DFT results

Q: What does r2SCAN give for Cr2B in I4/mcm?
A: The unit-cell volume (Z = 4) is 110.9 Å³.

Task: estimate the PBEsol result for Ge6 Ta1 Zr2 in C222, no. 21.
Answer: volume of the conventional unit cell 304.8 Å³ and number of formula units Z 2

Task: estimate the r2SCAN result for As1 Cu3 S3 Se1 in Cm, no. 8.
Answer: volume of the unit cell 302.4 Å³ and number of atoms in the cell 16

Q: What does r2SCAN give for B4 Ca2 Co2 Ir2 Rh1 in Fmmm, no. 69?
A: The volume of the conventional unit cell (44 atoms) is 574.2 Å³.

Q: What does r2SCAN+D3(BJ) give for InGaCuO4 in R3m?
A: The unit cell volume (hexagonal axes) is 240.2 Å³ and the number of atoms in the cell is 21.

Task: estimate the MACE-MPA-0 (machine-learned potential) result for Ge1 Hf1 In2 O7 in Cm, no. 8.
Answer: conventional cell volume (Z = 2) 321.7 Å³

Q: What does HSE06+D3(BJ) give for SrAs4O6Br2 in I4/mmm?
A: The unit-cell volume is 384.7 Å³ and the number of atoms in the cell is 26.

Task: estimate the r2SCAN result for o-MAX TiMo<sub>2</sub>AlC<sub>2</sub>.
Answer: volume of the conventional unit cell (Z = 2) 144.8 Å³ and volume per atom 12.07 Å³

Task: estimate the CHGNet 0.3.0 (machine-learned potential) result for ThCr2Si2-type LuIr<sub>2</sub>Si<sub>2</sub>.
Answer: unit cell volume (10 atoms) 162.9 Å³ and volume per atom 16.29 Å³

Task: estimate the HSE06 result for rock-salt silver(I) chloride.
Answer: cell volume 176.2 Å³ and number of atoms in the cell 8

Task: estimate the PBEsol result for AuGaS2 in I-42d.
Answer: unit cell volume (16 atoms) 338.4 Å³

Q: What does LDA give for Ge2 O8 Si1 W1 in Cmm2, no. 35?
A: The cell volume (Z = 2) is 225.4 Å³.

Q: What does PET-OMat-S (machine-learned potential) give for Hf1 Ni1 Pt1 Si2 in I-4m2, no. 119?
A: The cell volume V is 147.5 Å³, the number of atoms in the cell is 10 and the volume per atom is 14.75 Å³.

Task: estimate the r2SCAN+U result for Ca1 Na2 O6 V2 in I4/mmm, no. 139.
Answer: cell volume V (Z = 2) 267.3 Å³ and volume per atom 12.15 Å³

Q: What does MACE-MPA-0+D3(BJ) (machine-learned potential) give for strontium titanium oxide (SrTiO<sub>3</sub>) in R3c, no. 161?
A: The unit cell volume (hexagonal axes) is 361.5 Å³ and the number of formula units Z is 6.

Q: What does SevenNet-l3i5 (machine-learned potential) give for N1 O3 Zr6 in R-3, no. 148?
A: The volume of the conventional unit cell (hexagonal axes, 60 atoms) is 868.9 Å³ and the volume per atom is 14.48 Å³.